Calculated properties

Crystal  Space group  Method  Layer spacing in the crystal [Å]  Shortest contact between layers [Å]
CuTiPS₅  P-1  r²SCAN+rVV10  6.53  3.47
Ba8Rh2Pt  C2/m  r²SCAN+rVV10  7.65  4.59